Computed values

[r²SCAN+rVV10] LaPt₂ (110) [Fd3̄m] grown on SrCN₂ (011̄2) [R3̄m]: minimum atom–atom distance between film and substrate = 2.18 angstrom, interface dipole barrier = 1.02 eV
[r²SCAN+rVV10] Si₂N₂O (100) [Cmc2₁] grown on CuAlO₂ (112̄0) [P6₃/mmc]: minimum atom–atom distance between film and substrate = 1.63 angstrom